Calculated properties

Ru4AuGa5 (space group P4/mmm) was studied in r²SCAN+SOC, where its density of states N(E) averaged over approximately E$_{F}$ ± 0.2 eV equals 0.521 states/eV per atom.

Within r²SCAN and r²SCAN+rVV10, ZnBaSe$_{2}$ (space group Pnma) is found to have an optical dielectric constant of 5.43, an ionic contribution to the dielectric constant of 6.33, a refr. index of 2.33, an optical birefringence of 0.077, a below-bandgap Fresnel reflectance of 0.160 and a high-frequency polarizability α$_{∞}$ of 16.5 Å³ per formula unit.